DFT results

According to DFT (r2SCAN), the (100) face of tetragonal GdCuAs2 (P4/nmm, No. 129) (GdCuAs2 termination above GdCuAs2) has an on-site magnetic moment μ of the outermost Gd atoms of 7.05 Bohr magnetons.
According to DFT (r2SCAN), the (100) face of monoclinic ZrNbCo2 (P2_1/m, No. 11) (ZrNb termination above 2 Co) has an on-site magnetic moment μ of the outermost Co atoms of 0.97 Bohr magnetons.
According to DFT (r2SCAN), the (110) face of tetragonal MnIr4 (I4/m, No. 87) (a half layer of Mn termination above Ir) has an on-site magnetic moment μ of the outermost Mn atoms of 4.11 Bohr magnetons.
At the DFT (r2SCAN) level, the (111) face of cubic PuSn3 (Pm-3m, No. 221) (PuSn3 termination above PuSn3) shows an on-site magnetic moment μ of the outermost Pu atoms of 5.23 Bohr magnetons.
According to DFT (r2SCAN), the (0001) face of rhombohedral Ag3MnSc3S8 (R-3m, No. 166) (a half layer of Ag termination above 4 S) has an on-site magnetic moment μ of the outermost Mn atoms of 3.12 Bohr magnetons.
At the DFT (r2SCAN) level, the (110) face of Heusler Ru2CrSn (Ru2CrSn termination above Ru2CrSn) shows an on-site magnetic moment μ of the outermost Cr atoms of 2.84 Bohr magnetons.
According to DFT (r2SCAN), the (110) face of tetragonal CeCr4Al8 (I4/mmm, No. 139) (a half layer of Cr termination above 2 Al) has an on-site magnetic moment μ of the outermost Cr atoms of 3.44 Bohr magnetons and an on-site magnetic moment μ of the outermost Ce atoms of 0.87 Bohr magnetons.
At the DFT (r2SCAN) level, the (201) face of tetragonal MnNi6Ge (P4/mmm, No. 123) (MnNi6Ge termination above MnNi6Ge) shows an on-site magnetic moment μ of the outermost Ni atoms of 0.60 Bohr magnetons and an on-site magnetic moment μ of the outermost Mn atoms of 3.86 Bohr magnetons.
According to DFT (r2SCAN), the (0001) face of D019 MoCo3 (P6_3/mmc, No. 194) (MoCo3 termination above MoCo3) has an on-site magnetic moment μ of the outermost Co atoms of 1.54 Bohr magnetons.
At the DFT (r2SCAN) level, the (10-10) surface of Ti5Ga3 (P63/mcm) (ending in Ga over Ti) shows an on-site magnetic moment μ of the outermost Ti atoms of 0.66 Bohr magnetons.
At the r2SCAN+rVV10 level, the (001) face of monoclinic CrPSe3 (P2_1/m, No. 11) (PSe termination above 2 Se) shows an on-site magnetic moment μ of the outermost Cr atoms of 2.86 Bohr magnetons.
According to DFT (r2SCAN), the (101) face of orthorhombic PrCoGa (Pnma, No. 62) (Pr termination above Ga) (remark: 4f moments left out) has an on-site magnetic moment μ of the outermost Co atoms of 1.55 Bohr magnetons.